Simulation summary

Formula; Space group; Case; Theory; Remark; Result
orthorhombic AgRhGeS4; No. 74; -; HSE; -; calculated band gap 1.56 eV
monoclinic MnPdTe4; No. 12; -; r²SCAN+rVV10; -; "principal EFG component V_zz at the Mn site 1.50 ×10²¹ V/m²; EFG asymmetry parameter η at the Mn site 0.23; magnitude of C_Q(Mn) 12.0 MHz; highest nuclear quadrupole resonance frequency of manganese 3.55 MHz; principal EFG component V_zz at the Pd site 1.15 ×10²¹ V/m²; EFG asymmetry parameter η at the Pd site 0.73"
orthorhombic Mo2BC; No. 63; -; GGA-PBEsol; -; incompressibility 339 GPa
trigonal PdGeTeO6; No. 163; -; r²SCAN; -; spacing between the uppermost valence band and the next one of like spin 0.00 eV
monoclinic Pb8Sn2Se6Te3S; No. 6; -; r²SCAN; doubtful: the gap is so narrow that the bands may be inverted; harmonic average of the effective mass of holes over crystal directions 0.090 m₀
tetragonal AgZn2AlSe4; No. 121; point defect Ag_Zn, growth conditions giving the lowest defect formation energy; r²SCAN with HSE06 band edges; -; formation energy with the Fermi level at midgap 0.13 eV
tetragonal Ba4TaAs4; No. 137; -; r²SCAN+rVV10; -; total spin moment (SOC included) 0.93 μB per formula unit
orthorhombic KGd2CuS4; No. 63; -; r²SCAN; -; "shear modulus of elasticity 32.8 GPa; E 82.2 GPa; Poisson's ratio (μ) 0.25; calculated density 4.86 g/cc; bulk modulus of elasticity 55.3 GPa; universal anisotropy factor A_U 0.31"
tetragonal CaPtCuSi2; No. 119; (101) surface, terminated by a half layer of Ca, with Pt beneath; r²SCAN; -; WF 2.99 eV
monoclinic Nd2AlGe6; No. 12; -; r²SCAN; -; formation energy -0.49 eV atom⁻¹
orthorhombic ScAgGa; No. 44; -; r²SCAN; -; incompressibility 94 GPa
tetragonal MnHfSnO6; No. 102; -; HSE; -; "calculated direct band gap 2.77 eV; calculated energy gap including spin-orbit interaction 2.77 eV"
rhombohedral SrCaNF; No. 160; point defect Co_Ca; DD-RSH-CAM; -; "(1-/2-) double acceptor level above the valence band 3.69 eV; (1-/2-) double acceptor level below the conduction band 0.03 eV"
Mn3N2; I4/mmm; Be substituting for Mn (5-fold site), 1 in 24; r²SCAN; doubtful: it includes the strain energy of another functional's geometry; substitution energy E_sub 0.46 eV
rhombohedral AlSiSe; No. 166; -; r²SCAN+rVV10; -; "principal EFG component V_zz at the Al site -3.30 ×10²¹ V/m²; EFG asymmetry parameter η at the Al site 0.00; magnitude of C_Q(Al) 11.7 MHz; highest nuclear quadrupole resonance frequency of aluminum 3.51 MHz; principal EFG component V_zz at the Si site -0.98 ×10²¹ V/m²; EFG asymmetry parameter η at the Si site 0.00"
orthorhombic WCo6Al5; No. 65; -; r²SCAN; -; "DOS at the Fermi level (SOC included) 0.34 per eV per atom; cohesive energy with SOC 4.87 eV atom⁻¹"